Simulation summary

With r2SCAN+rVV10 with HSE06 band edges, we obtain for Tb_Sr in orthorhombic Sr₂ZnP₂ (space group Cmc2₁) (4a site at x = 0, y = 0.03, z = 0, growth conditions giving the lowest defect formation energy) a defect formation energy ΔHD,q (q = +1, EF = EV) of -0.44 eV and a defect formation energy ΔHD,q (q = 0, EF = EV) of 1.08 eV. With hybrid DFT (HSE06), we obtain for a 2D sheet of HfTeSe₄ a calculated widest band gap in the vicinity of the Fermi level of 1.509 eV and a calculated electronic gap between occupied and empty levels of 1.509 eV. With hybrid DFT (HSE06), we obtain for HfNiP (space group P-6m2) (+1.2% biaxial strain in the (0001) plane) a softest optical mode frequency at q = 0 (negative if unstable) of 141.1 cm-1. Calculations on LiSrAl3N4 (space group P-1) with DFT (r2SCAN) yield a mean Bader basin volume V_Bader of Li of 3.0 Å^3, a mean Bader basin volume V_Bader of Sr of 15.7 Å^3, a mean Bader basin volume V_Bader of Al of 3.9 Å^3 and a mean Bader basin volume V_Bader of N of 18.2 Å^3. With hybrid DFT (HSE06), we obtain for stannite CuZn₂GaSe₄ an E-modulus of 77.6 GPa, a shear modulus G of 30 GPa and an elastic bulk modulus of 63 GPa. With DFT (r2SCAN), we obtain for Y3Zn4Al7 (space group C2/m) a single-crystal elastic constant C46 of -0.4 GPa. With r2SCAN+U, we obtain for mawbyite (PbFe₂(AsO₄)₂(OH)₂) an electric field gradient Vzz at Pb of -12.3 ×10²¹ V/m², an asymmetry parameter η of the Pb EFG tensor of 0.30, an electric field gradient Vzz at Fe of -8.78 ×10²¹ V/m², an asymmetry parameter η of the Fe EFG tensor of 0.78, an electric field gradient Vzz at H of 3.53 ×10²¹ V/m² and an asymmetry parameter η of the H EFG tensor of 0.06. Calculations on orthorhombic C₂H₈N₂S₂Zn₂ (space group Pbca) with r2SCAN+rVV10 yield an average Bader charge of N of -1.17 e, an average Bader charge of H of 0.22 e, an average Bader charge of Zn of 0.99 e, an average Bader charge of C of 0.35 e and an average Bader charge of S of -1.04 e. Calculations on orthorhombic NiScGaO₄ (space group Imma) (evaluated at temperature T = 300 K) with r2SCAN+U yield a κL ∥ a (within one 100 nm grain) of 11 W m⁻¹ K⁻¹, a lattice thermal conductivity κL of an individual 100 nm crystallite along the b axis of 14 W m⁻¹ K⁻¹ and an intragranular κ_lat along the c axis (grain size 100 nm) of 10 W m⁻¹ K⁻¹. With DFT (r2SCAN), we obtain for the Cu 2p level in stannite copper manganese tin sulfide (reference: copper, in space group 225) a VBM-referenced binding energy (BE) of 932.18 eV, a core-level shift of -0.52 eV, a core-level shift excluding final-state screening of -1.35 eV and a final-state contribution to the core-level shift of 0.83 eV. Calculations on trigonal RaInIO₆ (space group P312) with DFT (r2SCAN) yield an average electron effective mass of 0.48 m0. Calculations on tetragonal Sc₂AgGa₉ (space group P4/mmm) with DFT (r2SCAN) yield a L* of 90, a CIE a* of 0.00, a CIELAB b* (+ yellow, − blue) of 1 and a CIELAB chroma C* of 1.